Simulation summary

DFT (PBE) run on SrBiO2Br (P2_1/m) finished: unit cell volume (Z = 2) = 239.1 Å³, volume per atom = 23.91 Å³
r2SCAN+U run on Ni4VO4(PO4)F2 (Cc) finished: unit cell volume = 709.8 Å³, number of formula units Z = 4, volume per atom = 11.09 Å³
DFT-LDA run on palladium nickel silicide (PdNiSi4) (R-3m) finished: unit cell volume (hexagonal axes) = 255.6 Å³, number of atoms in the cell = 18
r2SCAN+SOC run on Ag2GeS3 (Cc) finished: unit cell volume = 533.2 Å³, number of formula units Z = 4
HSE06 hybrid DFT run on HgSb2 (I4122) finished: unit cell volume (12 atoms) = 387.1 Å³
r2SCAN meta-GGA run on magnesium palladium lead arsenide (Mg6Pd8PbAs) (P2/m) finished: unit cell volume = 258.7 Å³, number of atoms in the cell = 16, volume per atom = 16.17 Å³
MACE-MPA-0 (machine-learned potential) run on FeCoPd4Ni5 (Cm) finished: unit cell volume = 281.5 Å³, number of atoms in the cell = 22
r2SCAN meta-GGA run on Fe16Al6GeO32 (P1) finished: unit cell volume (55 atoms) = 567.1 Å³, volume per atom = 10.31 Å³
r2SCAN+rVV10 run on Li2Mg(CO3)2 (C2/m) finished: unit cell volume (Z = 2) = 215.8 Å³
MS-B86bl run on Mg-Y-Sc-Ir compound Mg4YSc3Ir2 (Amm2) finished: unit cell volume = 441.3 Å³, number of atoms in the cell = 20, volume per atom = 22.06 Å³
DFT (PBEsol) run on MnP-type PtSi finished: unit cell volume (Z = 4) = 119.1 Å³
optB88-vdW run on lithium lutetium indium sulfide (LiLu4InS8) (F-43m) finished: unit cell volume = 1346 Å³, number of atoms in the cell = 56